With DFT (PBEsol), we obtain for NiRhBe₂ [Fm-3m, cubic] an E_form of -0.60 eV atom⁻¹.
With r2SCAN meta-GGA, we obtain for Ba₃AcGaSi₇ [P-6m2, hexagonal] a net magnetization of 0.00 μB/atom.
With r2SCAN meta-GGA, we obtain for zircon-type ScVO₄ [I4₁/amd, tetragonal] a crystallographic density Dx of 3.78 g cm⁻³, a ΔE vs. competing phases of -55 meV per atom and a cohesive energy Ec of 6.48 eV atom⁻¹. Experiment gives ScVO4 (I41/amd) a density of 3600 kg/m³.
With MACE-MPA-0 (machine-learned potential), we obtain for WMoCSi [P3m1] an E_form of -0.06 eV atom⁻¹.